Computed values

Q: What does r²SCAN+U, at the ground state's structure give for CaFe2O4-type strontium yttrium oxide?
A: The estimated depth of Ce³⁺'s 5d level below the conduction band is 0.38 eV.

Task: estimate the PBEsol, at the ground state's structure result for larnite (dicalcium silicate).
Answer: estimated depth of Ce³⁺'s 5d level below the conduction band 0.98 eV

Q: What does r²SCAN+U, at the ground state's structure give for Ca₃Al₂Hf₂SiO₁₂ [I4₁/acd]?
A: The estimated depth of Ce³⁺'s 5d level below the conduction band is 0.98 eV.

Task: estimate the r²SCAN+U, at the ground state's structure result for SrYAl₃O₇ [Cmm2] (site: Sr).
Answer: estimated depth of Ce³⁺'s 5d level below the conduction band 0.68 eV